compound, space group, theory, remark, total spin moment per formula unit [μB]
As₄Ca₂MgMn₄O₄Sm₂, "I4/mmm, no. 139", r2SCAN, 4f moments left out, 0.00
InNNd₃, "Pm-3m, no. 221", HSE06, "doubtful: the cells may be in different spin or electronic states, so their differences needn't come from the stated change; other calculations of this phase find no net moment", 11.12
Co₃Ge₂Hf₃Si, "P-6, no. 174", PBEsol, doubtful, 0.39
PdTiZr, "Amm2, no. 38", r2SCAN+rVV10, the magnetic order is undecided, 0.2
manganese monoselenide (MnSe), "Fm-3m, no. 225", HSE06, not the ground state, 4.99
CoMn, "P-3m1, no. 164", LDA, another spin order may be lower, 3.03
Al₂Os₃ReTa₂, "Pn-3m, no. 224", r2SCAN, -, 0.00
Na2CuO2, Immm, PBEsol, other calculations of this phase find no net moment, 0.73